DFT results

Within BEEF-vdW, SnGeS3 (P21/c) is found to have a unit cell volume of 568.8 Å³ and a number of formula units Z of 4. Within r²SCAN+rVV10, Li3InCl6 (C2/m) is found to have a cell volume V (Z = 4) of 807.2 Å³ and a volume per atom of 20.18 Å³. Within DFT (r2SCAN), BiScO4 (P2/c) is found to have a volume of the conventional unit cell (Z = 2) of 151.4 Å³. Pt5Cu (P4/mmm) was studied in DFT (r2SCAN), where its volume of the conventional unit cell equals 88.11 Å³, its number of formula units Z equals 1 and its volume per atom equals 14.69 Å³. Pa2Pu2S7 (Cm) was studied in DFT (r2SCAN), where its volume of the unit cell (Z = 2) equals 484.9 Å³. Within PET-OMAD-S (machine-learned potential), CdSe (Fm-3m) is found to have a cell volume (8 atoms) of 178.5 Å³ and a volume per atom of 22.31 Å³. In3AlP4 (Cm) was studied in GFN1-xTB (tight binding), where its unit cell volume equals 401.8 Å³ and its number of formula units Z equals 2. Within DFT-PBEsol, Zr2SSeTe2 (Imm2) is found to have a unit cell volume of 335.3 Å³ and a number of atoms in the cell of 12. ferroelectric KDP (KH2PO4) was studied in r²SCAN+rVV10, where its unit-cell volume (Z = 8) equals 751.4 Å³ and its volume per atom equals 11.74 Å³. SrBaCu2As2 (P-3m1) was studied in DFT (r2SCAN), where its unit cell volume equals 142.0 Å³ and its number of formula units Z equals 1. Within EAM (force field), AgCu11Al4 (P-4m2) (remark: doubtful: it relaxed to a cell whose proportions differ from the given one's by over 8%) is found to have a volume of the unit cell of 218.4 Å³ and a number of formula units Z of 1. Within DFT-PBE, Ba2TiRuO6 (P4/mmm) is found to have a unit cell volume (Z = 1) of 131.1 Å³. CsAu3 (P6/mmm) was studied in DFT (r2SCAN), where its unit cell volume equals 130.8 Å³ and its number of atoms in the cell equals 4. NaCuBe2As2 (P4/nmm) was studied in HSEsol, where its unit cell volume equals 180.0 Å³ and its number of formula units Z equals 2. Within DFT-PBEsol, HgMg4SSe4 (R3m) is found to have a unit cell volume (hexagonal axes) of 779.1 Å³, a number of atoms in the cell of 30 and a volume per atom of 25.97 Å³. NaLiNb2O6 (C2/c) was studied in DFT (r2SCAN), where its volume of the conventional unit cell equals 525.1 Å³ and its number of atoms in the cell equals 40. Within SevenNet-l3i5 (machine-learned potential), IrPdNi2Si2 (P4mm) is found to have a unit-cell volume of 76.19 Å³, a number of atoms in the cell of 6 and a volume per atom of 12.70 Å³. TaSbSe5 (I4mm) was studied in WC, where its unit cell volume (14 atoms) equals 634.2 Å³ and its volume per atom equals 45.30 Å³. Within DFT-PBE, K3Au2 (Pnma) is found to have a unit-cell volume (20 atoms) of 793.4 Å³. AgNO3 (R-3c) was studied in DFT (LDA), where its conventional cell volume (hexagonal axes) equals 354.5 Å³, its number of atoms in the cell equals 30 and its volume per atom equals 11.82 Å³. Within DFT (r2SCAN), Th7UCo4Si10 (Amm2) is found to have a cell volume V of 920.9 Å³ and a number of formula units Z of 2. ordered In0.875Ga0.125Sb (P-4m2) was studied in DFT-PBEsol, where its conventional cell volume equals 542.5 Å³ and its number of atoms in the cell equals 16. BeCdZn2Te4 (Cm) was studied in PET-OMat-S (machine-learned potential), where its cell volume (16 atoms) equals 468.6 Å³. Within DFT-PBEsol, NaRbLa2O4 (P-6m2) is found to have a cell volume of 142.4 Å³ and a number of atoms in the cell of 8. FrYS2 (R-3m) was studied in r²SCAN+rVV10, where its volume of the conventional unit cell (hexagonal axes, Z = 3) equals 353.2 Å³. Within r²SCAN+SOC, Zr3In3Al2 (P-62m) is found to have a cell volume V of 167.7 Å³ and a number of atoms in the cell of 8. InS (I4/mmm) was studied in vdW-DF3-opt2, where its conventional cell volume equals 178.6 Å³ and its number of atoms in the cell equals 8. Within DFT (r2SCAN), Y2AlTeSeBr3Cl2 (P-1) is found to have a unit cell volume (Z = 2) of 684.4 Å³. Within DFT (r2SCAN), Cs3Sb7 (P63) is found to have a volume of the unit cell (20 atoms) of 1042 Å³. Within DFT (r2SCAN), HgZn3Te3Se (Cm) is found to have a unit cell volume of 459.1 Å³ and a number of formula units Z of 2. Within DFT (LDA), Zn2C (P63/mmc) is found to have a cell volume of 79.96 Å³ and a number of formula units Z of 2. Sc3Pd3GeAs2 (P-62m) was studied in DFT (r2SCAN), where its unit cell volume (9 atoms) equals 153.5 Å³.